Al4SnO7 (space group Pmn21) by DFT-r2SCAN => upper bound on the polarization switching barrier 165 meV/atom, polar double-well depth (upper bound) 154 meV/atom, upper limit of the intrinsic coercive field 220 MV/cm, E_nonpolar − E_polar 154 meV/atom
Ca₂BiNbO₆ (space group Cmc2₁) by DFT-r2SCAN => upper bound on the polarization switching barrier 281 meV/atom, polar double-well depth (upper bound) 186 meV/atom, upper limit of the intrinsic coercive field 123 MV/cm, E_nonpolar − E_polar 281 meV/atom